Calculated properties

At the r2SCAN with HSE06 band edges level, a cadmium interstitial in MgCd7O8 (P3m1, trigonal) (remark: further charges may be stable) shows an E(+/2+) - E_VBM of 1.38 eV, an E_CBM - E(+/2+) of 0.08 eV, an E(0/+) - E_VBM of 1.44 eV and an E_CBM - E(0/+) of 0.02 eV.
At the DFT-LDA level, In6AlN6Sb (R3m) shows an electronic density of states near the Fermi level (within about 0.4 eV) of 0.148 states/eV per atom.
According to r2SCAN+rVV10, NaBiSeS (R3m, rhombohedral) has a C11 of 91.4 GPa, a C12 of 26.5 GPa, a C13 of 26.4 GPa, a C33 of 59.9 GPa, a C44 of 27.8 GPa and a C14 of 9.1 GPa.
At the MACE-MPA-0 (machine-learned potential) level, Ga2Al4N3As3 (Cm, monoclinic) (remark: doubtful: it relaxed to a cell whose proportions differ from the given one's by over 8%) shows a Debye characteristic temperature from elastic data of 374.6 K.
According to r2SCAN meta-GGA, MnFe2 (I4/mmm, tetragonal) has a real part of the relative permittivity at 633 nm of -6.7 and an imaginary permittivity ε″ at 633 nm of 33.
At the HSE06 hybrid DFT level, Sn on Zn's site next to interstitial H in wurtzite ZnO (P63mc) (remark: Sn_Zn–H_i(+3) is lower with its parts further apart) shows a metastable E(2+/3+) - E_VBM of 2.02 eV and a metastable E_CBM - E(2+/3+) of 0.51 eV.
According to GGA-PBEsol, TiMn2O6 (P-31m, trigonal) (remark: not the ground state) has a wavenumber of the lowest-lying optical phonon at the Brillouin zone centre (negative if imaginary) of 221.4 cm^-1.
At the r2SCAN meta-GGA level, MnFe5Pt6 (Cmmm, orthorhombic) shows a magnitude of the Mn spin magnetic moment with spin-orbit coupling of 3.95 Bohr magnetons and a magnitude of the Fe spin magnetic moment with spin-orbit coupling of 3.29 Bohr magnetons.